Computed values

Ba1 C4 Ni3 O12 in R32, #155 was studied in r²SCAN+U, where its K/G equals 2.93, its longitudinal wave velocity equals 6.26 km s⁻¹, its transverse sound velocity equals 3.03 km s⁻¹, its mean acoustic wave velocity equals 3.41 km s⁻¹, its T_Debye equals 461 K and its minimum lattice contribution to the thermal conductivity equals 1.4 W/m·K.
Within r2SCAN meta-GGA, Mg3 Si2 Sr1 in C2/m, #12 is found to have a stiffness matrix element C46 of -7.9 GPa.
In1 Sr2 Zn1 in P4/mmm, #123 was studied in r2SCAN meta-GGA, where its real part ε1 of the complex permittivity for 633 nm light equals -6.5 and its absorptive part ε2 of the complex permittivity for 633 nm light equals 12.
Within r²SCAN with HSE06 band edges, a nitrogen vacancy in C3 K1 N3 O4 in C2/m, #12 (Wyckoff position 8j (0.11, 0.26, 0.79)) is found to have an unpaired-spin count for q = 0 of 1 and an unpaired-spin count for q = -1 of 0.00.